formula & space group & case & method & calculated bandgap energy [eV] \\
\hline
Y2Zn2Cd & P4/mbm & on the lattice of Y2Zn2In & HSE06 & 0.00 \\